Calculated properties

| Formula | Symmetry | System | Theory | Remark | Result |
|---|---|---|---|---|---|
| FeTi | Pm3̄m | - | phonons alone in r²SCAN, at 300 K | - | mean free path of conduction electrons at room temperature with the r2SCAN meta-GGA 37.9 nm |
| NpPO4 | P21/c | - | r²SCAN shifted to the HSE06 gap | - | index of refraction along b at a wavelength of 589 nm 1.83; principal refractive index at 589 nm (axis inclined 62° to c) 1.84; refractive index for 589 nm light polarised at an angle of 26° to the a-axis 1.86 |
| ScYLa₂S₆ | P2₁/c | hole-type charge carriers | r²SCAN with spin–orbit coupling | - | maximum PF/τ at room temperature 4.3 ×10¹⁰ W/(m K² s); maximum PF/τ at 600 K 13 ×10¹⁰ W/(m K² s) |
| Pd₉Mn₂Ta | P4/mmm | - | r²SCAN | - | unsigned on-site spin magnetic moment (Mn, w/ SOC) 4.21 μB |
| Sc₂O | I4₁/amd | (100) face, d_slab = 10.9 Å | vdW-DF-cx | - | vacuum work function 1.75 eV |
| luzonite-type AlGa₃As₄ | - | vacant As site | DD-RSH-CAM | further charges may be stable | (3+/+) charge transition level above the VBM 0.23 eV; (3+/+) charge transition level below the CBM 1.61 eV; (+/-) charge transition level above the VBM 0.93 eV; (+/-) charge transition level below the CBM 0.91 eV; (-/3-) charge transition level above the VBM 1.62 eV; (-/3-) charge transition level below the CBM 0.22 eV |
| Bi₂La₆Te₃Se | C2/m | - | r²SCAN+rVV10 | - | main component V_zz of the EFG tensor at Bi 3.29 ×10²¹ V/m²; asymmetry parameter of the electric field gradient at Bi 0.40; absolute value of eQV_zz/h at the bismuth nucleus 33.6 MHz; max. NQR freq. (Bi) 5.53 MHz; main component V_zz of the EFG tensor at Se -2.34 ×10²¹ V/m²; asymmetry parameter of the electric field gradient at Se 0.07 |
| Mg₄TeS₃ | Amm2 | - | PET-MAD-S 1.6+D3(BJ) (machine-learned potential) | - | largest normal-mode wavenumber at the simulation cell's Brillouin-zone center 371.1 1/cm |
| Ta₂TiY₂PbO₁₂ | P2₁ | - | r²SCAN | - | magnetic moment 0.00 Bohr magnetons per atom |
| Al₂CuPd₆ | P4₂/mnm | - | r²SCAN | - | ε_1 at 633 nm -7.4; imaginary part of the relative permittivity at 633 nm 17 |
| In2TeS4 | C2/m | - | HSE06+D3 | - | calculated electronic band gap 1.73 eV |
| Ga₂Ru | Fddd | - | r²SCAN | - | ε_∞ 24.9; ε_0 − ε_∞ 38.0; n 4.99; Δn 0.508; normal-incidence reflectance below the band gap 0.444; electronic polarizability volume 8.91 Å³ per formula unit |